Calculated properties

Compound & Symmetry & Theory & Remark & Result \\
\hline
In$_3$IrY$_8$ & No. 186 & r²SCAN & - & magnetic moment per formula unit 0.00 μB \\
InHg$_2$NaO$_4$ & No. 12 & r2SCAN+rVV10 & - & net magnetic moment 0.00 μB/formula unit \\
ullmannite-type IrBiS & - & PBE & - & total magnetic moment 0.00 μB/formula unit \\
Tl2MgSnSe4 & P42/mcm & r2SCAN+rVV10 & - & magnetic moment 0.00 μB/formula unit \\
Cr$_3$MoN & No. 221 & r²SCAN & - & total spin moment 0.00 μB per formula unit \\
Rh$_2$Ge & No. 62 & r²SCAN & - & total magnetic moment per formula unit 0.00 μB \\
AlCr$_3$Mn$_2$Se$_8$ & No. 166 & HSE06 & - & net magnetic moment 19.00 μB per formula unit \\
DySbTe & P4/nmm & r²SCAN & 4f moments left out & total spin moment 0.00 μB/formula unit \\
NbCr3O8 & Pm & r2SCAN+rVV10 & another spin order may be lower & total magnetization 7.00 μB per formula unit \\
Mo$_2$PtCuS$_6$ & No. 156 & r2SCAN+rVV10 & the magnetic order is undecided & net moment 0.64 μB/formula unit \\
Ba2CrO4 & I4/mmm & r²SCAN & another spin order may be lower & total magnetic moment 2.00 μB per formula unit \\
Eu3B2N4 & Immm & r²SCAN & - & total spin moment 20.98 μB per formula unit \\